DFT results

Within r2SCAN meta-GGA, quadruple perovskite strontium copper titanate (at a temperature of 300 K) is found to have a volumetric specific heat at constant volume of 3.15 MJ/(m³ K) and a cubic force at classical thermal amplitudes (% of harmonic) of 15.
orthorhombic TiScAgS₄ [#74] (at a temperature of 300 K) was studied in r2SCAN meta-GGA, where its volumetric specific heat at constant volume equals 1.82 MJ/(m³ K) and its cubic force at classical thermal amplitudes (% of harmonic) equals 20.